{"compound": "rubidium potassium cadmium sulfide RbKCdS₂", "space_group": "I4̄m2, tetragonal", "method": "HSE06", "volume of the unit cell [Å³]": 314.6, "number of atoms in the cell": 10}